DFT (r2SCAN) gives zinc-blende CdS a specific heat c at T = 300 K of 0.322 J/(g K).
DFT (r2SCAN) predicts that SrZnO2 in Pnma has a specific heat c at T = 300 K of 0.467 J/(g K).
DFT (r2SCAN) gives VP4 in C2/c a specific heat c at T = 300 K of 0.593 J/(g K).
DFT (r2SCAN) predicts that delafossite AgAlO2 in R-3m has a specific heat c at T = 300 K of 0.444 J/(g K).
DFT (r2SCAN) gives Ba3V2O3S4 in P6_3 a specific heat c at T = 300 K of 0.382 J/(g K).
r2SCAN+rVV10 predicts that HfS2 in R-3m has a specific heat c at T = 300 K of 0.280 J/(g K).